DFT results

Compound  Symmetry  System  Theory  Remark  Result
Cs6Li5AlAs2Te2Se2  Pma2  -  r2SCAN+rVV10  -  incompressibility 22 GPa
(0001) Bi4GeS7 surface  P-3m1  -  band alignment in G0W0 (on r2SCAN's bands)  -  surface quasiparticle ionisation energy (IE) from G_0W_0 6.58 eV; depth of the G0W0 quasiparticle conduction band edge below the vacuum level 5.46 eV; one-shot GW hole barrier ΔEv from CdTe for the most stable surface 0.29 eV; lower of the electron and hole barriers from CdTe (G0W0) -0.97 eV; G0W0 conduction band offset relative to CdTe for the most stable surface -0.97 eV
Ga2NiMgLa  Imm2  -  r²SCAN  -  ε2 at 3 eV excluding the intraband (Drude) term 12; ε2 at 5 eV excluding the intraband (Drude) term 6.3
NiMo  P4/nmm  -  r²SCAN  -  E_f 0.1 eV/atom
CuBa2Si  R3m  -  GGA-PBEsol  -  E_f -0.3 eV/atom
(100) Cu2BeBr4 surface  I-42m  14.0 Å film  LDA  doubtful: it includes the strain energy of another functional's geometry  surface energy σ 0.2 J/m²
Zn2IrNi5  P-1  -  r²SCAN  -  volume 12 Å³/atom
MgSe0.875S0.125–Zn0.3125Mg0.6875Se0.75Te0.25 heterointerface, coherently strained to (110)-oriented InP  -  -  HSE06 + SOC  -  conduction-band offset (Zn0.3125Mg0.6875Se0.75Te0.25 minus MgSe0.875S0.125) -0.116 eV; valence-band offset (MgSe0.875S0.125 minus Zn0.3125Mg0.6875Se0.75Te0.25) -0.889 eV; calculated energy gap of MgSe0.875S0.125 3.573 eV; calculated energy gap of Zn0.3125Mg0.6875Se0.75Te0.25 2.567 eV